With r2SCAN+rVV10, we obtain for Ba$_3$Te$_2$S in P$\bar{3}$m1 a high-frequency edge of the phonon DOS of 216 cm-1, a frequency of the highest longitudinal optical (LO) mode at the Γ point of 216 cm-1, a ⟨ω$_{ph}$⟩ of 97 cm-1, a Debye temperature from the mean phonon frequency of 186 K, a maximum phonon gap of 0 cm-1 and an energy of zero-point lattice vibrations of 18.0 meV/atom.
With HSE06, we obtain for interstitial chlorine (Cl$_{i}$) in Al$_{25}$Hf$_{12.5}$O$_{62.5}$ glass (mean value for the sites sampled) (remark: this method missed its lab check; a learned potential made the glass; only 1 of 6 sites gave a value) a vertical level position in the gap measured from E$_V$, charge change -1 to 0 of 0.23 eV and an energy separation from the vertical -1 → 0 level up to the conduction band edge of 5.51 eV.